Computed values

Task: estimate the r2SCAN result for LiZn4As3 (space group No. 166).
Answer: cell volume V (hexagonal axes, 24 atoms) 456.7 Å³ and volume per atom 19.03 Å³

Q: What does PBEsol give for Na2Be2O3 (space group No. 14)?
A: The cell volume V (Z = 2) is 125.6 Å³.

Task: estimate the PBEsol result for CaCu2ZrS4 (space group No. 7).
Answer: cell volume V 274.9 Å³ and number of formula units Z 2

Q: What does AM05 give for L21 Pd2ZrIn?
A: The cell volume V is 278.2 Å³, the number of atoms in the cell is 16 and the volume per atom is 17.39 Å³.